1. Sr3Al3Ge2SbO14 [P321], F on O's site, site 2d at 1/3 2/3 0.82, in the growth that favours it most: r2SCAN with HSE06 band edges formation energy with Fermi level in mid gap 0.61 eV
2. Os2Si3 [Pbcn, orthorhombic], P_Si, site 8d at 0.13 0.4 0.4, in the growth that favours it most: r2SCAN with HSE06 band edges formation energy with Fermi level in mid gap 0.40 eV
3. Zn2CdMgSe4 [I-42m, tetragonal], V_Cd, in the growth that favours it most: r2SCAN+rVV10 with HSE06 band edges (remark: further charges may be stable) formation energy with Fermi level in mid gap 1.61 eV
4. BaSi7N10 [Pc, monoclinic], Al_Si, site 2a at 0.11 0.38 0.36, in the growth that favours it most: r2SCAN with HSE06 band edges (remark: further charges may be stable) formation energy with Fermi level in mid gap 0.35 eV